{"compound": "polar orthorhombic hafnia", "space_group": "Pca2₁", "system": "complex of magnesium at the hafnium position and magnesium at the hafnium position (MgHf–MgHf)", "method": "PBE0", "remark": "the host may rearrange around Mg_Hf(0)", "binding energy (positive if they attract) (Mg_Hf(-2) + Mg_Hf(0) → Mg_Hf–Mg_Hf(-2)) [eV]": 1.10}
{"compound": "quartz (silica)", "space_group": "P3₂21", "system": "complex of germanium at the silicon position and germanium at the silicon position (GeSi–GeSi)", "method": "r2SCAN", "binding energy (positive if they attract) (Ge_Si(0) + Ge_Si(0) → Ge_Si–Ge_Si(0)) [eV]": 0.02}
{"compound": "4H-silicon carbide", "system": "complex of a silicon-on-carbon antisite defect and aluminum at the silicon position (SiC–AlSi)", "method": "HSE06", "remark": "Al_Si–Si_C(+4) may not be converged", "binding energy (positive if they attract) (Al_Si(0) + Si_C(+1) + 3 h⁺ → Al_Si–Si_C(+4)) [eV]": 1.65}